| crystal | symmetry | case | functional | substitution energy [eV] |
|---|---|---|---|---|
| monoclinic Rb₂ZnAsH | P2₁/m | Ga at the Zn position, site fraction 1/6 | r2SCAN meta-GGA | 0.57 |
| HP2-SiS2 | P21/c | Ru substituting for Si (site 1 of 3), 1 in 12 | r2SCAN meta-GGA | 2.46 |
| trigonal Ca₂MgO₃ | P-3m1 | P at the O position (next to 3 Ca and 3 Mg), site fraction 1/12 | HSE06 hybrid DFT | 7.35 |
| tetragonal CrMnAl | I4mm | Fe at the Cr position, site fraction 1/9 | PET-OMat-S (machine-learned potential) | -0.04 |